| crystal | functional | remark | result | lab value |
|---|---|---|---|---|
| Sc5Si3/ZnO (000-1) interface | r2SCAN with HSE06 band edges | this method failed its lab check | Φ_Bn -0.60 eV; Φ_Bp 3.10 eV | - |
| film of TiSi2 (010) [Cmcm] on trigonal SrMg2N2 (10-11) | r2SCAN+rVV10 with HSE06 band edges | this method failed a lab check: a barrier's change between two metals on one substrate | Φ_Bn 1.00 eV; Φ_Bp 1.94 eV | - |
| film of cubic TaN (100) on cubic Sc4C3 (100) | r2SCAN+rVV10 with HSE06 band edges | this method failed a lab check: a barrier's change between two metals on one substrate | Φ_Bn 0.81 eV; Φ_Bp 0.16 eV | - |
| K/diamond (111) interface | r2SCAN with HSE06 band edges | this method failed its lab check | Φ_Bn 3.28 eV; Φ_Bp 2.02 eV | - |
| AgMg (110) on a polar orthorhombic hafnia-type HfO2 (210) substrate | r2SCAN+rVV10 with HSE06 band edges | - | Φ_Bn 1.77 eV | - |
| film of cubic Cu (100) on SiO2 (001) [P4_12_12] | r2SCAN+rVV10 with HSE06 band edges | this method failed a lab check: a barrier's change between two metals on one substrate | Φ_Bn 3.61 eV; Φ_Bp 3.94 eV | Cu on SiO2 (amorphous): Schottky barrier for electrons 3.75 eV (film, MOS capacitance-voltage) |
| RuAl/Si (111) interface | r2SCAN with HSE06 band edges | this method failed a lab check: a barrier's change between two nitrides or other such compounds on Si or Ge | Φ_Bn 0.671 eV; Φ_Bp 0.448 eV | - |
| film of monoclinic TaAs2 (20-1) on tetragonal MgGeAs2 (110) | r2SCAN+rVV10 with HSE06 band edges | this method failed a lab check: a barrier's change between two metals on one substrate | Φ_Bn 0.79 eV; Φ_Bp 0.73 eV | - |